r2SCAN+rVV10 predicts that tetragonal Cu2CrSe4 in I-42m, No. 121 has a K/G of 1.66, a longitudinal elastic wave velocity (v_l) of 3.26 km/s, a transverse elastic wave velocity v_t of 1.88 km/s, an average elastic wave velocity v_m of 2.09 km/s, a Debye temperature (Θ_D) of 223 K and a minimum lattice contribution to the thermal conductivity of 0.50 W m⁻¹ K⁻¹.

r2SCAN gives cubic Nd4Os6O19 in I23, No. 197 a K/G of 1.98, a longitudinal elastic wave velocity (v_l) of 4.64 km/s, a transverse elastic wave velocity v_t of 2.55 km/s, an average elastic wave velocity v_m of 2.84 km/s, a Debye temperature (Θ_D) of 366 K and a minimum lattice contribution to the thermal conductivity of 1.0 W m⁻¹ K⁻¹.

r2SCAN gives rhombohedral Ba2Pt3RhO12 in R-3m, No. 166 (remark: metallic, and in good metals electrons carry most of the heat) a K/G of 2.21, a longitudinal elastic wave velocity (v_l) of 5.20 km/s, a transverse elastic wave velocity v_t of 2.76 km/s, an average elastic wave velocity v_m of 3.09 km/s, a Debye temperature (Θ_D) of 384 K and a minimum lattice contribution to the thermal conductivity of 1.0 W m⁻¹ K⁻¹.

r2SCAN gives tetragonal CrPd6Ag in P4/mmm, No. 123 (remark: metallic, and in good metals electrons carry most of the heat) a K/G of 3.22, a longitudinal elastic wave velocity (v_l) of 4.59 km/s, a transverse elastic wave velocity v_t of 2.15 km/s, an average elastic wave velocity v_m of 2.42 km/s, a Debye temperature (Θ_D) of 292 K and a minimum lattice contribution to the thermal conductivity of 0.81 W m⁻¹ K⁻¹.

r2SCAN gives LaMgNiIn3 in Pmma (remark: metallic, and in good metals electrons carry most of the heat) a K/G of 1.63, a longitudinal elastic wave velocity (v_l) of 4.22 km/s, a transverse elastic wave velocity v_t of 2.45 km/s, an average elastic wave velocity v_m of 2.72 km/s, a Debye temperature (Θ_D) of 288 K and a minimum lattice contribution to the thermal conductivity of 0.64 W m⁻¹ K⁻¹.

r2SCAN gives tetragonal Ba3RhO5 in P4/mbm, No. 127 a K/G of 2.86, a longitudinal elastic wave velocity (v_l) of 4.29 km/s, a transverse elastic wave velocity v_t of 2.10 km/s, an average elastic wave velocity v_m of 2.35 km/s, a Debye temperature (Θ_D) of 268 K and a minimum lattice contribution to the thermal conductivity of 0.69 W m⁻¹ K⁻¹.

r2SCAN predicts that tetragonal CsMn2P2 in I4/mmm, No. 139 (remark: metallic, and in good metals electrons carry most of the heat) has a K/G of 1.32, a longitudinal elastic wave velocity (v_l) of 3.86 km/s, a transverse elastic wave velocity v_t of 2.37 km/s, an average elastic wave velocity v_m of 2.61 km/s, a Debye temperature (Θ_D) of 269 K and a minimum lattice contribution to the thermal conductivity of 0.57 W m⁻¹ K⁻¹.

r2SCAN gives monoclinic Bi2Cu3O8 in P21/c, No. 14 (remark: metallic, and in good metals electrons carry most of the heat) a K/G of 2.20, a longitudinal elastic wave velocity (v_l) of 4.26 km/s, a transverse elastic wave velocity v_t of 2.27 km/s, an average elastic wave velocity v_m of 2.53 km/s, a Debye temperature (Θ_D) of 324 K and a minimum lattice contribution to the thermal conductivity of 0.90 W m⁻¹ K⁻¹.

r2SCAN gives tetragonal ZrNbPd in P4/nmm, No. 129 (remark: metallic, and in good metals electrons carry most of the heat) a K/G of 2.87, a longitudinal elastic wave velocity (v_l) of 4.94 km/s, a transverse elastic wave velocity v_t of 2.41 km/s, an average elastic wave velocity v_m of 2.71 km/s, a Debye temperature (Θ_D) of 305 K and a minimum lattice contribution to the thermal conductivity of 0.78 W m⁻¹ K⁻¹.

r2SCAN gives hexagonal Sr2Mg6Zn3 in P-62m, No. 189 (remark: metallic, and in good metals electrons carry most of the heat) a K/G of 4.25, a longitudinal elastic wave velocity (v_l) of 3.84 km/s, a transverse elastic wave velocity v_t of 1.62 km/s, an average elastic wave velocity v_m of 1.84 km/s, a Debye temperature (Θ_D) of 185 K and a minimum lattice contribution to the thermal conductivity of 0.45 W m⁻¹ K⁻¹.

r2SCAN+rVV10 gives monoclinic Ba8As3P2 in P2/m, No. 10 a K/G of 2.46, a longitudinal elastic wave velocity (v_l) of 2.77 km/s, a transverse elastic wave velocity v_t of 1.42 km/s, an average elastic wave velocity v_m of 1.59 km/s, a Debye temperature (Θ_D) of 137 K and a minimum lattice contribution to the thermal conductivity of 0.26 W m⁻¹ K⁻¹.

r2SCAN predicts that L10 CrPt in P4/mmm (remark: metallic, and in good metals electrons carry most of the heat) has a K/G of 1.52, a longitudinal elastic wave velocity (v_l) of 5.07 km/s, a transverse elastic wave velocity v_t of 3.00 km/s, an average elastic wave velocity v_m of 3.33 km/s, a Debye temperature (Θ_D) of 408 K and a minimum lattice contribution to the thermal conductivity of 1.0 W m⁻¹ K⁻¹.